Calculated properties

Ge$_3$C (space group P$\bar{4}$m2) / LAK / electronic density of states near the Fermi level (within about 0.4 eV): 0.051 states/eV per atom
MnRuAs$_2$P$_2$ (space group P2), 2 + 2 superlattice / DFT (r2SCAN) / electronic density of states near the Fermi level (within about 0.4 eV): 0.265 states/eV per atom / near-E$_F$ spin polarization: -49.14 % / largest atomic spin magnetic moment: 2.639 Bohr magnetons
NiSiGe (space group P4/mmm), 2 + 2 superlattice / DFT (PBEsol) / electronic density of states near the Fermi level (within about 0.4 eV): 0.314 states/eV per atom / polycrystalline shear modulus in the Voigt-Reuss-Hill approximation: 42.11 GPa / modulus of elasticity (Hill average): 114.7 GPa / ν$_{VRH}$: 0.362 / longitudinal acoustic velocity (polycrystalline average): 5.583 km s⁻¹ / transverse wave speed c$_T$ in a polycrystalline solid: 2.596 km s⁻¹
MgHf2In (space group P4/mmm) / BLYP / electronic density of states near the Fermi level (within about 0.4 eV): 0.841 states/eV per atom